DFT results

## Fr4K2BiSb in P-6m2
r²SCAN+rVV10 results
distance to the next valence band: 0.00 eV

## Au5In in C2/m, no. 12
DFT-r2SCAN results
unscreened plasma energy of free electrons: 8.18 eV
least unscreened plasma energy over polarisations: 8.05 eV
plasmonic quality −ε1/ε2 at 633 nm: 1.5
sunlight absorbed by an opaque piece: 21 %
daylight through a 10 nm film: 39 %
width of hyperbolic range: 0.00 eV

## Ca3HfRh4 in P4/mmm
DFT-r2SCAN results
colour CIELAB (L*): 78
colour CIELAB (a*): 1
colour CIELAB (b*): 14
colour CIELAB (C*): 14

## non-crystalline SiB12.833C2N0.833 (density 1.938 g/cm³)
r²SCAN+rVV10 results
remark: a learned potential made the glass; this method failed its lab check; its conductivities tend to be low
Allen-Feldman thermal conductivity at 300 K: 1.13 W/(m K)
thermal diffusivity at 300 K: 0.536 mm²/s

## Br2Hg3Se2 in C2/m, no. 12, at the r2SCAN+rVV10 geometry
LC-ωPBE results
theoretical band gap: 7.00 eV
measured: band gap = 2.22 eV (direct)

## Mg3Ni2Sn3 in Cmcm
DFT-r2SCAN results
states at the Fermi level per eV per atom of its element (Ni 3d): 0.49
states at the Fermi level per eV per atom of its element (Sn 5s): 0.048
states at the Fermi level per eV per atom of its element (Sn 5p): 0.49

## C14H19NO in Pc, no. 7
r²SCAN+rVV10 results
theoretical least direct gap: 4.36 eV

## CuGeHf in I4/mmm, no. 139
HSE06 + SOC results
undoped conductivity over relaxation time (300 K): 420 ×10¹⁸ per Ω m s
undoped conductivity over relaxation time (600 K): 420 ×10¹⁸ per Ω m s
undoped conductivity over relaxation time (900 K): 420 ×10¹⁸ per Ω m s

## monolayer CF stacked on monolayer GeS
r²SCAN+rVV10 results
binding energy: 13.4 meV/Å²
spacing: 3.05 Å
interface dipole: -0.0578 eV

## Ca5Ni2Sb in I4/mcm, no. 140
DFT-r2SCAN results
quadrupole coupling size (Sb): 61.2 MHz
highest NQR line (Sb): 18.4 MHz

## AgSbSr in P6_3/mmc, no. 194, Mössbauer signal from 121Sb nuclei
r²SCAN+rVV10 results
isomer shift against InSb (Sb): 1.71 mm/s
quadrupole coupling (Sb): 5.53 mm/s
field gradient Vzz (Sb): -12.6 ×10²¹ V/m²
field gradient's asymmetry (Sb): 0.00

## Cu4Ge3InLa2 in P-4m2, no. 115
DFT-r2SCAN results
states at the Fermi level per eV per atom of its element (Ge 4p): 0.36